{"compound": "DyZn3", "space_group": "Pnma", "method": "r2SCAN meta-GGA", "interband ε2 at 0.5 eV": 60, "interband ε2 at 0.75 eV": 43, "interband ε2 at 1 eV": 40, "interband ε2 at 1.25 eV": 32, "interband ε2 at 1.5 eV": 28, "interband ε2 at 2 eV": 20}